DFT results

crystal & space group & system & theory & wire-grid PER at 248 nm [dB] & pass-axis transmittance of the wire grid at 248 nm [%] \\
\hline
ordered CdSe0.75S0.25 & Pmn2_1, no. 31 & gap: HSE06, wavelength: 248, period: 100, width: 30, height: 240 & Meep, on r2SCAN+rVV10 with the gap of HSE06 & 60.1 & 23 \\
titanium(IV) sulfide & R-3m, no. 166 & - & Meep, on r2SCAN+D4 with the gap of HSE06 & 39.1 & 42 \\